Calculated properties

Compound	Symmetry	System	Method	Remark	Result
WPuN3	R3c	-	r²SCAN	-	zz component of the W electric-field-gradient tensor in its principal axis system 16.4 ×10²¹ V/m²; asymmetry parameter η of the W EFG tensor 0.27; zz component of the N electric-field-gradient tensor in its principal axis system -2.69 ×10²¹ V/m²; asymmetry parameter η of the N EFG tensor 0.15; N quadrupolar coupling constant CQ (absolute value) 1.33 MHz; highest nuclear quadrupole resonance frequency of nitrogen 1.05 MHz
TiTl3Sb3S8	R-3m	-	r2SCAN+rVV10	-	calculated minimum direct band gap with spin-orbit coupling 0.55 eV
FeCrHf	Imma	-	r²SCAN	-	Js 0.46 T; Fermi-level spin polarization 31 %
ScMnNa2Te4	P2/m	-	r2SCAN+rVV10	-	volume per atom 27.6 Å³ per atom
half-Heusler CoHfSb	F-43m	Sn_Sb defect, growth conditions most conducive to defect formation	r2SCAN with HSE06 band edges	-	E_form at the VBM (q = 0) 0.42 eV; E_form at the VBM (q = -1) 0.45 eV
Fr2CuCr4O14·2H2O	P-1	-	r2SCAN+U	-	hole mass along the b-axis 20 m₀
double perovskite cesium sodium iron chloride	Fm-3m	-	r2SCAN+U+rVV10	-	Pugh's ratio B/G 1.68; longitudinal wave speed cL 3.76 km s⁻¹; sound velocity vT (shear mode) 2.16 km s⁻¹; mean acoustic wave velocity 2.40 km s⁻¹; Debye temperature TD 238 K; glass limit of κ_lat 0.50 W/mK
Y4InGa12	Im-3m	-	r²SCAN	metallic, and in good metals electrons carry most of the heat	Pugh's ratio B/G 3.17; longitudinal wave speed cL 4.00 km s⁻¹; sound velocity vT (shear mode) 1.88 km s⁻¹; mean acoustic wave velocity 2.12 km s⁻¹; Debye temperature TD 234 K; glass limit of κ_lat 0.59 W/mK
(100)-oriented Ti2NiO5 surface	Cmcm	-	r²SCAN	-	surface energy 0.88 J/m2
film of Ir on In2AsP(110)	-	-	r²SCAN	-	interfacial energy γ 0.81 J/m2
inverse spinel magnesium gallate	P4122	Li_Mg defect	HSE	-	charge-state transition level (0/+) referenced to the VBM 0.90 eV; charge-state transition level (0/+) under the CBM 3.86 eV; charge-state transition level (-/0) referenced to the VBM 0.96 eV; charge-state transition level (-/0) under the CBM 3.79 eV
CsK2HoP2O8	P-3m1	O_i defect, growth conditions most conducive to defect formation	r2SCAN with HSE06 band edges	-	E_form (EF at midgap) 2.75 eV